Mg₃IrZn₂ (No. 10) by r2SCAN → unit cell volume 96.48 Å³, number of formula units Z 1
YNp3H8 (Pm-3m) by r2SCAN (remark: doubtful: the cells may be in different spin or electronic states, so their differences needn't come from the stated change) → unit cell volume 151.0 Å³, number of atoms in the cell 12, volume per atom 12.58 Å³
HfCo₄Pd (No. 216) by r2SCAN → unit cell volume (Z = 4) 311.0 Å³
SnVS4 (R3m) by optB88-vdW → unit cell volume (hexagonal axes, 18 atoms) 363.4 Å³
Hf₄CN₃ (No. 65) by PBEsol → unit cell volume 184.8 Å³, number of atoms in the cell 16
Sc2Hf7N10 (C2/m) by r2SCAN → unit cell volume (Z = 2) 458.3 Å³
Ti2Ta5Nb (I4/mmm) by PBEsol → unit cell volume (16 atoms) 276.6 Å³
ScMnBi2 (Pnnm) by r2SCAN → unit cell volume (Z = 2) 211.3 Å³